{"compound": "tetragonal CaNi31", "space_group": "I4/mmm", "method": "r2SCAN, harmonic", "r2SCAN ratio of the top to the bottom of the first phonon gap (1 if gapless)": 1.07, "r2SCAN-calculated energy of zero-point motion [meV atom⁻¹]": 37.5, "r2SCAN vibrational entropy at 298 K [J/(mol K)]": 893}
{"compound": "orthorhombic CsLa2Ir2Si7", "space_group": "Cmcm", "method": "r2SCAN, harmonic", "r2SCAN ratio of the top to the bottom of the first phonon gap (1 if gapless)": 1, "r2SCAN-calculated energy of zero-point motion [meV atom⁻¹]": 36.9, "r2SCAN vibrational entropy at 298 K [J/(mol K)]": 373}
{"compound": "monoclinic BiHg8Cd7O16", "space_group": "C2/m", "method": "r2SCAN, harmonic", "r2SCAN ratio of the top to the bottom of the first phonon gap (1 if gapless)": 1.06, "r2SCAN-calculated energy of zero-point motion [meV atom⁻¹]": 43.5, "r2SCAN vibrational entropy at 298 K [J/(mol K)]": 1030}
{"compound": "cubic Be32OSe31", "space_group": "P-43m", "system": "element: O", "method": "r2SCAN, harmonic", "r2SCAN ratio of the top to the bottom of the first phonon gap (1 if gapless)": 1.37, "r2SCAN-calculated energy of zero-point motion [meV atom⁻¹]": 61.2, "r2SCAN vibrational entropy at 298 K [J/(mol K)]": 1350, "O phonon band center from r2SCAN [cm⁻¹]": 377, "⟨F⟩_O (r²SCAN) [N/m]": 146, "single-axis r.m.s. atomic displacement √⟨u²⟩ of O at T = 0 K (r2SCAN meta-GGA) [Å]": 0.0561}